When Cs2HfBr3I3 in R3m is calculated with WC, the unit cell volume (hexagonal axes, 27 atoms) is 1046 Å³.
We ran r2SCAN on RhAl in P2_13 and found that its unit cell volume is 109.8 Å³, its number of atoms in the cell is 8 and its volume per atom is 13.73 Å³.
We ran PET-OMAD-S+D3(BJ) (machine-learned potential) on PbFCl-type CaHBr and found that its unit cell volume (6 atoms) is 105.0 Å³ and its volume per atom is 17.49 Å³.
We ran HISS on rock-salt InAs in Fm-3m and found that its unit cell volume is 180.1 Å³, its number of atoms in the cell is 8 and its volume per atom is 22.52 Å³.
We ran r2SCAN on Na4Cr3O6 in R-3m and found that its unit cell volume (hexagonal axes, 39 atoms) is 442.3 Å³ and its volume per atom is 11.34 Å³.
We ran r2SCAN on Cs2RbAs7 in P1 and found that its unit cell volume is 392.4 Å³, its number of atoms in the cell is 10 and its volume per atom is 39.24 Å³.
We ran r2SCAN on Hf2NiPt9 in P4/mmm and found that its unit cell volume is 186.7 Å³ and its number of atoms in the cell is 12.
When InGaO3 in Cm is calculated with PBE, the unit cell volume is 250.7 Å³ and the number of formula units Z is 4.
When HoNiC in P4_2/mmc is calculated with r2SCAN, the unit cell volume is 88.68 Å³ and the number of atoms in the cell is 6.
When C9H7N3OTe in P-1 is calculated with HSE06+D3, the unit cell volume is 476.0 Å³ and the number of atoms in the cell is 42.
When SrLi2PtPb in I4mm is calculated with r2SCAN, the unit cell volume (Z = 2) is 230.9 Å³.
We ran PET-OMat-S (machine-learned potential) on Na2Li2IrO4 in C2/m and found that its unit cell volume (Z = 2) is 208.7 Å³.
When Ca2MnO3 in Immm is calculated with r2SCAN+rVV10, the unit cell volume (Z = 2) is 150.5 Å³.
When Mn3Co4 in I4mm is calculated with MEAM (force field), the unit cell volume is 159.8 Å³ and the number of atoms in the cell is 14.
We ran PBEsol on SiIn in F-43m and found that its unit cell volume is 217.1 Å³, its number of atoms in the cell is 8 and its volume per atom is 27.14 Å³.
When LaSc3O6 in R-3 is calculated with HSE06, the unit cell volume (hexagonal axes, 30 atoms) is 419.6 Å³.
We ran r2SCAN+D3(BJ)-ATM on Fr5CuO2S in P4/mmm and found that its unit cell volume is 336.6 Å³, its number of formula units Z is 1 and its volume per atom is 37.40 Å³.
We ran r2SCAN+rVV10 on Pb4HgSnS6 in P-3m1 and found that its unit cell volume (Z = 1) is 298.2 Å³ and its volume per atom is 24.85 Å³.
We ran r2SCAN+rVV10 on ZrTe in P4/nmm and found that its unit cell volume is 101.2 Å³, its number of atoms in the cell is 4 and its volume per atom is 25.29 Å³.
We ran r2SCAN on Mn2As3 in R-3c and found that its unit cell volume (hexagonal axes) is 529.2 Å³ and its number of atoms in the cell is 30.
When Mg4N2BrI in R-3m is calculated with PBEsol, the unit cell volume (hexagonal axes) is 388.7 Å³, the number of formula units Z is 3 and the volume per atom is 16.20 Å³.
When Na2Cu2PuTe4 in C2/m is calculated with r2SCAN+rVV10, the unit cell volume is 482.0 Å³, the number of atoms in the cell is 18 and the volume per atom is 26.78 Å³.
We ran EAM (force field) on FePtNi2 in Pmmm and found that its unit cell volume is 46.14 Å³, its number of atoms in the cell is 4 and its volume per atom is 11.53 Å³.
When YAg2P2 in I4/mmm is calculated with PBEsol, the unit cell volume is 180.4 Å³, the number of atoms in the cell is 10 and the volume per atom is 18.04 Å³.
We ran LDA on D022-TiGa3 in I4/mmm and found that its unit cell volume (8 atoms) is 117.6 Å³.
When FrK2AgAu2As2 in C2/m is calculated with PBEsol, the unit cell volume (16 atoms) is 452.3 Å³ and the volume per atom is 28.27 Å³.
When YSc2In2N5 in C2/m is calculated with PBEsol, the unit cell volume is 247.4 Å³, the number of formula units Z is 2 and the volume per atom is 12.37 Å³.
When Ti6InBi in Pm-3 is calculated with r2SCAN, the unit cell volume is 149.8 Å³ and the number of formula units Z is 1.
When Ba6Ag2Zn in Fmmm is calculated with r2SCAN+rVV10, the unit cell volume is 1527 Å³, the number of atoms in the cell is 36 and the volume per atom is 42.41 Å³.
When AgZnAl2 in C2/m is calculated with r2SCAN, the unit cell volume is 127.5 Å³ and the number of formula units Z is 2.
We ran r2SCAN+SOC on AgCuAl in P-3m1 and found that its unit cell volume (6 atoms) is 86.47 Å³.
When SrI2 in P-62m is calculated with PBEsol, the unit cell volume is 326.9 Å³, the number of formula units Z is 3 and the volume per atom is 36.32 Å³.